First-principles data

InTe (C2/m) / r²SCAN+rVV10 shifted to the HSE06 gap / static index of refraction (electronic only) 3.63 / high-frequency dielectric constant 13.1 / RI at 589 nm 4.78 / Δn(λ → ∞) 0.595 / optical birefringence at 589 nm 1.851 / threshold energy for direct absorption of 1 per micrometer 1.03 eV
GdCrS3 (Pnma) / r²SCAN shifted to the HSE06 gap / static index of refraction (electronic only) 3.11 / high-frequency dielectric constant 9.67 / RI at 589 nm 3.84 / Δn(λ → ∞) 0.207 / optical birefringence at 589 nm 0.609 / threshold energy for direct absorption of 1 per micrometer 1.78 eV
C14H14N2O (P-1) / r²SCAN+rVV10 shifted to the HSE06 gap / static index of refraction (electronic only) 1.87 / high-frequency dielectric constant 3.50 / RI at 589 nm 1.99 / Δn(λ → ∞) 0.534 / optical birefringence at 589 nm 0.687 / Abbe number 7.5
Cs3Ce2AgSe6 (C2/m) / r²SCAN+rVV10 shifted to the HSE06 gap / static index of refraction (electronic only) 2.56 / high-frequency dielectric constant 6.56 / RI at 589 nm 2.10 / Δn(λ → ∞) 0.321 / optical birefringence at 589 nm 0.650 / threshold energy for direct absorption of 1 per micrometer 1.62 eV
At2Br (C2) / r²SCAN+rVV10 shifted to the HSE06 gap / static index of refraction (electronic only) 3.03 / high-frequency dielectric constant 9.21 / RI at 589 nm 4.64 / Δn(λ → ∞) 1.667 / optical birefringence at 589 nm 3.716 / threshold energy for direct absorption of 1 per micrometer 1.58 eV
Rb6ZnCoO5 (Cm) / r²SCAN+U shifted to the HSE06 gap / static index of refraction (electronic only) 1.76 / high-frequency dielectric constant 3.11 / RI at 589 nm 1.83 / Δn(λ → ∞) 0.052 / optical birefringence at 589 nm 0.084 / threshold energy for direct absorption of 1 per micrometer 2.64 eV
C15H20N2O2 (C2) / r²SCAN+rVV10 shifted to the HSE06 gap / static index of refraction (electronic only) 1.71 / high-frequency dielectric constant 2.91 / RI at 589 nm 1.74 / Δn(λ → ∞) 0.114 / optical birefringence at 589 nm 0.137 / Abbe number 26
Cs2K2OsO4 (C2/m) / r²SCAN shifted to the HSE06 gap / static index of refraction (electronic only) 1.92 / high-frequency dielectric constant 3.67 / RI at 589 nm 2.05 / Δn(λ → ∞) 0.215 / optical birefringence at 589 nm 0.375 / threshold energy for direct absorption of 1 per micrometer 2.15 eV
C28H34CoN4O12 (P-1) / r²SCAN+rVV10 shifted to the HSE06 gap / static index of refraction (electronic only) 1.68 / high-frequency dielectric constant 2.84 / RI at 589 nm 1.71 / Δn(λ → ∞) 0.243 / optical birefringence at 589 nm 0.269 / Abbe number 31
BiCoO(PO4) (P21/c) / r²SCAN+U shifted to the HSE06 gap / static index of refraction (electronic only) 1.94 / high-frequency dielectric constant 3.75 / RI at 589 nm 1.98 / Δn(λ → ∞) 0.040 / optical birefringence at 589 nm 0.044 / Abbe number 34
C30H22Cl4CuN8O4 (P-1) / r²SCAN+rVV10 shifted to the HSE06 gap / static index of refraction (electronic only) 1.90 / high-frequency dielectric constant 3.61 / RI at 589 nm 2.01 / Δn(λ → ∞) 0.584 / optical birefringence at 589 nm 0.746 / threshold energy for direct absorption of 1 per micrometer 3.04 eV
PdS6I2 (P-1) / r²SCAN+rVV10 shifted to the HSE06 gap / static index of refraction (electronic only) 2.71 / high-frequency dielectric constant 7.32 / RI at 589 nm 3.13 / Δn(λ → ∞) 0.461 / optical birefringence at 589 nm 0.724 / threshold energy for direct absorption of 1 per micrometer 1.89 eV